[r²SCAN] ordered NaBeAs0.5P0.5 (Pmma): unit cell volume = 214.3 Å³, number of atoms in the cell = 12
[GGA-PBEsol] Pb3Sb (Pmmm): unit cell volume (4 atoms) = 117.4 Å³
[HSE12s] OsAlO4 (P21/c) (remark: doubtful): unit cell volume (Z = 2) = 115.9 Å³, volume per atom = 9.661 Å³
[MACE-MPA-0 (machine-learned potential)] SrPbHf2O6 (Pmm2): unit cell volume = 144.3 Å³, number of formula units Z = 1
[r²SCAN+D3(BJ)] Hf2Pt3Al (R-3m): unit cell volume (hexagonal axes) = 298.6 Å³, number of formula units Z = 3
[r²SCAN+rVV10] LaEuMg4 (F-43m): unit cell volume (24 atoms) = 681.1 Å³
[GGA-PBEsol] In6AlP5Sb2 (R3m): unit cell volume (hexagonal axes) = 1138 Å³, number of atoms in the cell = 42
[r²SCAN] MnNiSi (Pnma): unit cell volume (12 atoms) = 143.8 Å³, volume per atom = 11.98 Å³
[GAM] CdBe7S5Se3 (P3m1): unit cell volume (Z = 1) = 278.4 Å³
[r²SCAN] Au2Ge3 (P63/mmc): unit cell volume (10 atoms) = 200.2 Å³
[MACE-MPA-0 (machine-learned potential)] CrCu8 (I4/mmm): unit cell volume (Z = 2) = 222.9 Å³
[PET-OMat-S (machine-learned potential)] Ta4Al3Ru (Im-3m): unit cell volume (Z = 2) = 265.3 Å³
[rev-vdW-DF2] bcc Ta: unit cell volume (2 atoms) = 35.94 Å³, volume per atom = 17.97 Å³
[r²SCAN+D3(BJ)] La2SnBr2 (P-3m1): unit cell volume (Z = 1) = 175.8 Å³
[GGA-PBE] PtCoNi2B2 (Fmm2): unit cell volume (24 atoms) = 233.9 Å³
[BEEF-vdW] Rh7Al (Fm-3m): unit cell volume (32 atoms) = 453.8 Å³
[MACE-MPA-0 (machine-learned potential)] Ba2TiNbS6 (P-3m1): unit cell volume = 237.3 Å³, number of atoms in the cell = 10, volume per atom = 23.73 Å³
[r²SCAN] Cs2SrMnI4Br2 (I4/mmm): unit cell volume = 851.9 Å³, number of atoms in the cell = 20
[GGA-PBEsol] NiInGaTe4 (I-4): unit cell volume (Z = 2) = 403.6 Å³
[GGA-PBE] bcc Ti: unit cell volume = 34.53 Å³, number of atoms in the cell = 2, volume per atom = 17.27 Å³
[GGA-PBEsol] BaGeN2 (I-42d): unit cell volume (Z = 4) = 247.6 Å³, volume per atom = 15.48 Å³
[r²SCAN] Mn2Co (I4/mmm): unit cell volume = 75.30 Å³, number of formula units Z = 2
[r²SCAN] Tl5Te2I (I4/mcm): unit cell volume = 1151 Å³, number of formula units Z = 4, volume per atom = 35.97 Å³
[SevenNet-l3i5 (machine-learned potential)] Sc3GaO (Cmcm): unit cell volume = 342.0 Å³, number of formula units Z = 4
[r²SCAN] Ag2AlGaS4 (I-42m): unit cell volume = 340.2 Å³, number of formula units Z = 2
[rev-vdW-DF2] PbSi4CGe4 (R3m): unit cell volume (hexagonal axes, 30 atoms) = 626.4 Å³
[MACE-MPA-0 (machine-learned potential)] D019 MoIr3: unit cell volume = 116.0 Å³, number of formula units Z = 2
[r²SCAN] Y2Fe5Si4 (Fmmm): unit cell volume = 673.6 Å³, number of formula units Z = 4
[PET-OMat-S (machine-learned potential)] Ta4CrC5 (R-3m): unit cell volume (hexagonal axes) = 322.7 Å³, number of atoms in the cell = 30
[r²SCAN] Ni2NbSn (Fm-3m): unit cell volume = 232.5 Å³, number of atoms in the cell = 16
[LDA] WRe (Pm-3m): unit cell volume = 29.71 Å³, number of atoms in the cell = 2
[GGA-PBE] Ga2S3 (R-3c): unit cell volume (hexagonal axes, Z = 6) = 561.7 Å³